Q: What does r2SCAN give for silver indium gallium sulfide (Ag2InGaS4) in I-4, No. 82 (remark: signs depend on the cell's orientation)?
A: The bare electronic contribution to r41 is -1.49 pm/V, the bare electronic contribution to r63 is -1.46 pm/V, the bare electronic contribution to r51 is 1.18 pm/V and the bare electronic contribution to r13 is 1.15 pm/V.

Q: What does r2SCAN give for Ruddlesden-Popper distrontium titanate in I4/mmm, No. 139?
A: The density of states effective mass for electrons is 2.0 m₀, the electron effective density of states (Nc) at room temperature is 6.8e+19 cm⁻³, the energy separation to the next conduction band is 0.76 eV, the hole effective mass m_p* is 1.7 m₀, the valence band DOS mass is 3.6 m₀ and the valence band effective density of states N_v at room temperature is 1.7e+20 cm⁻³.

Q: What does HSE06 + spin-orbit coupling give for positive charge carriers (holes) in PdSeO3 (palladium(II) selenite) in P21/m, No. 11?
A: The 900 K Seebeck coefficient when doped to 1e+18 carriers per cubic centimeter is 760 μV K⁻¹, the 900 K Seebeck coefficient when doped to 1e+19 carriers per cubic centimeter is 561 μV K⁻¹, the 900 K Seebeck coefficient when doped to 1e+20 carriers per cubic centimeter is 364 μV K⁻¹ and the 900 K Seebeck coefficient when doped to 1e+21 carriers per cubic centimeter is 176 μV K⁻¹.

Q: What does HSE06 give for Pb substituting for In (site 2 of 5) in In5GaP4Sb2 in Cm (1 in 15)?
A: The computed largest E_g near the Fermi energy is 0.221 eV and the computed electronic gap between occupied and empty levels is 0.000 eV.

Task: estimate the r2SCAN + spin-orbit coupling result for inverse spinel magnesium orthostannate in Imma, No. 74.
Answer: spin splitting of the valence band 0.00 meV, valence-band spin-splitting constant 0.00 eV Å, energy separation of the spin-split conduction bands 0.00 meV and spin-splitting parameter α of the conduction band 0.00 eV Å

Q: What does r2SCAN give for Cu2BeSiSe4 in I-4?
A: The shear modulus of elasticity is 39 GPa and the elastic modulus is 99 GPa.

Q: What does r2SCAN give for iron boride (Fe3B2) in P4/mbm, No. 127?
A: The per-axis rms displacement of Fe atoms from equilibrium at 298 K is 0.055 Å and the per-axis rms displacement of B atoms from equilibrium at 298 K is 0.066 Å.

Q: What does r2SCAN give for rubidium sodium silver hydride (Rb3NaAg2H6) in P-3m1, No. 164?
A: The principal component of the electric field gradient at the hydrogen site is 0.62 ×10²¹ V/m², the hydrogen electric field gradient (EFG) asymmetry parameter is 0.17, the magnitude of e²qQ/h at the H site is 0.043 MHz and the highest nuclear quadrupole resonance frequency of hydrogen is 0.034 MHz.